DFT results

Q: What does r²SCAN give for Gd2UO6 in Immm?
A: The average Bader volume of Gd is 13.8 Å³, the average Bader volume of U is 13.8 Å³ and the average Bader volume of O is 12.4 Å³.